When the (100) NiMnO2F2 surface (space group P2/c) (terminated by half a layer of F, with half a layer of Ni, half a layer of F and O beneath, from the bulk band edges) is calculated with HSE06, the surface electron affinity (EA) is 5.8 eV.
When the (110) TiSi2O6 surface (space group C2/c) (O-terminated, with TiO beneath, from the bulk band edges) is calculated with HSE06, the surface electron affinity (EA) is 3.5 eV.